First-principles data

With r2SCAN, we obtain for ordered Hf0.75Zr0.25Co (R-3m, #166) a magnetisation μ0M of 0.35 T and an electron spin polarisation at εF of 57 %.
With r2SCAN, we obtain for CoRhPd (I4mm) a magnetisation μ0M of 1.00 T and an electron spin polarisation at εF of -52 %.
Calculations on C38H24Co2N6O10 (P-1, #2) with r2SCAN+rVV10 yield a magnetisation μ0M of 0.090 T.
With r2SCAN, we obtain for RuNi14Ge (Amm2, #38) a magnetisation μ0M of 0.68 T and an electron spin polarisation at εF of -65 %.
Calculations on La2Sc2CBi2 (I4/mmm) with r2SCAN+rVV10 yield a magnetisation μ0M of 0.076 T and an electron spin polarisation at εF of 5 %.
With r2SCAN+rVV10, we obtain for C16H28CoN2O8 (P-1, #2) a magnetisation μ0M of 0.082 T.
Calculations on Fe2O3 (P63/mmc) with r2SCAN+U yield a magnetisation μ0M of 0.00 T and a ferromagnetic stabilization energy relative to the lowest competing magnetic order of -203.3 meV per magnetic atom. In experiments on Fe2O3 (maghemite (γ)), the saturation magnetisation is 0.5 T.
With r2SCAN, we obtain for GaBaTeO6 (P-31c, #163) a magnetisation μ0M of 0.086 T and an electron spin polarisation at εF of -100 %.